Formula, Space group, System, Theory, Remark, Result
TmPtP, #187, -, DFT-r2SCAN, -, resistivity–mean free path product along the worst axis 18.5 ×10⁻¹⁶ Ω m²
Zr4AlC3, #194, "v_C× (site 1 of 2), 48-atom simulation cell, with respect to the elemental phases", DFT (LDA), doubtful: it includes the strain energy of another functional's geometry, formation enthalpy 1.77 eV
EuVO4, #141, -, RPBE, -, magnetization M 1.00 Bohr magnetons per atom
Sr6InSi2, #71, -, DFT-r2SCAN, -, average atomic basin volume of strontium from Bader analysis 26.0 Å3; average atomic basin volume of indium from Bader analysis 68.7 Å3; average atomic basin volume of silicon from Bader analysis 45.0 Å3
SrFeOSe, #36, -, DFT-r2SCAN, -, calculated energy gap 1.28 eV
Na2LiAlH6, #148, -, DFT-r2SCAN, -, effective mass of electrons 0.52 m₀
LaCoGe, #129, -, revTPSS, -, enthalpy of formation -0.66 eV/atom
SnTaO3, #5, -, HSE06 with spin–orbit coupling, -, "S (undoped, third-best conducting axis, 300 K) 71 uV/K; S (undoped, third-best conducting axis, 600 K) 45 uV/K; S (undoped, third-best conducting axis, 900 K) 41 uV/K"